Calculated properties

Task: estimate the DFT-r2SCAN result for Nd3Cu4Ge4 (Immm).
Answer: worst-axis ρ0λ 46.7 ×10⁻¹⁶ Ω m²

Q: What does DFT-PBEsol give for a Cd-on-Sn substitution (CdSn) in ilmenite-type zinc tin trioxide (12.5% Cd substitution)?
A: The total spin moment ms of the cell is 2 μ_B and the maximum site-projected spin moment is 0.203 μ_B.

Task: estimate the DFT-r2SCAN result for V4Cr3Co (Pmmm).
Answer: color coordinate L* 80, CIELAB a* 0.00, CIELAB yellow-blue coordinate b* -2 and CIELAB chroma C* 2

Q: What does DFT-r2SCAN give for Ba6Mg15In8 (Fm-3m)?
A: The number of interstitial electrons per formula unit is 0.43.

Task: estimate the PET-OMat-S (machine-learned potential) result for Cu2HfZr3 (P4mm).
Answer: mean atomic volume 19.2 Å^3/atom

Task: estimate the DFT-r2SCAN result for Ca3Ce2PaP6 (C2/m).
Answer: saturation magnetization 0.039 T and spin polarization of the density of states at the Fermi level 100 %

Q: What does DFT-PBEsol give for CsKLaBiS4 (P2/m) (on the lattice of CsKLaBiSe4)?
A: The theoretical E_gap is 1.81 eV.

Task: estimate the r2SCAN+SOC result for neutral Y on the Au site (YAu) in Ag3AuY4 (P4/mmm) (calculated in a cell of 32 atoms).
Answer: DOS within ~0.4 eV of EF 0.826 states/eV per atom